First-principles data

crystal	space group	case	functional	remark	highest zone-center phonon [cm⁻¹]
Fe₂MnTa₃	P4/mmm, No. 123	-	DFT (PBEsol)	without LO-TO splitting	252
Ni₄AgNb	F4̄3m, No. 216	-	PET-OMat-S (machine-learned potential)	without LO-TO splitting	390
ZrNb2Si3Ge3	C2	-	SevenNet-l3i5 (machine-learned potential)	without LO-TO splitting	368
MnCrCaP₂	I4̄m2, No. 119	-3% biaxial strain in the (100) plane	DFT (PBEsol)	without LO-TO splitting	442
niobium(V) oxychloride (NbOCl₃)	P4₂/mnm, No. 136	-	r2SCAN+rVV10	has imaginary modes; without LO-TO splitting	425
Ag2MgGeSeTe3	Cm	-	r2SCAN meta-GGA	without LO-TO splitting	260
MgPb2Se3	P-3m1	+1.2% biaxial strain in the (0001) plane	DFT (PBEsol)	without LO-TO splitting	220
GaCo₄Fe₃	P4/mmm, No. 123	-	HSE06 hybrid DFT	without LO-TO splitting	298
Na3Li3Cr2F12	Ia-3d	-	r2SCAN+U	without LO-TO splitting	628
NbMnF₆	P1̄, No. 2	-	r2SCAN+U	without LO-TO splitting	626
stibnite antimony(III) sulfide	Pnma, No. 62	+4.5% biaxial strain in the (001) plane, other dimensions held	PET-OMat-S+D3(BJ) (machine-learned potential)	without LO-TO splitting	324
TiTa2Mo6	P-31m	-	PET-MAD-S 1.6 (machine-learned potential)	without LO-TO splitting	231
WBaAs₃	C2/m, No. 12	-	PET-OMat-S (machine-learned potential)	without LO-TO splitting	281
zirconium(IV) selenide (ZrSe₂)	R3̄m, No. 166	-	GFN1-xTB (tight binding)	doubtful: it relaxed to a cell whose proportions differ from the given one's by over 8%; without LO-TO splitting	201
tetragonal platinum monosulfide	-	-	r2SCAN meta-GGA	without LO-TO splitting	474
C₆H₂B₂Cl₂O₄	P1̄, No. 2	-	HSE06+D3(BJ)	without LO-TO splitting	3268
2H-CuYO₂	-	+1.6% uniaxial strain along [0001]	DFT (PBEsol)	without LO-TO splitting	709
magnesium hafnate (MgHfO₃)	R3c, No. 161	-	PBE0	without LO-TO splitting	768
BiZrSe	Immm, No. 71	on the lattice of ZrSbSe	MACE-MPA-0 (machine-learned potential)	without LO-TO splitting	223
Li3YSc2S3Te3	P31m	+1.6% biaxial strain in the (10-10) plane	PET-OMAD-S (machine-learned potential)	without LO-TO splitting	358
SnPtSe	P2₁3, No. 198	-	r2SCAN meta-GGA	without LO-TO splitting	207
AuZr₄AsO₂	P6̄m2, No. 187	-	MACE-MPA-0 (machine-learned potential)	without LO-TO splitting	340
Co₃Cs₂S₄	Ibam, No. 72	-	r2SCAN meta-GGA	without LO-TO splitting	324
Cu3Au-type Pt₃V	-	-1.5% uniaxial strain along [001]	DFT (PBEsol)	without LO-TO splitting	192
SnGeSi4N8	Pm	-	PET-MAD-S 1.6+D3(BJ) (machine-learned potential)	without LO-TO splitting	1080
MgHgS2	Pmn21	on the lattice of MgHgSe2	DFT (PBEsol)	without LO-TO splitting	306
IrBiCa₂O₆	P2₁/c, No. 14	-	r2SCAN meta-GGA	has imaginary modes; without LO-TO splitting	622
GaY₂MgO	P4/mmm, No. 123	-	DFT (PBEsol)	without LO-TO splitting	397
LiSrBa	I4mm, No. 107	-	PET-MAD-S 1.6 (machine-learned potential)	without LO-TO splitting	226
zinc zirconate (ZnZrO₃)	R3c, No. 161	-	PET-OMat-S (machine-learned potential)	without LO-TO splitting	712
C₆H₄S₄	P2₁/c, No. 14	at 4.5 GPa	rVV10	without LO-TO splitting	3172
AgSnGaF6	P3	-1.5% biaxial strain in the (0001) plane	DFT (PBEsol)	without LO-TO splitting	507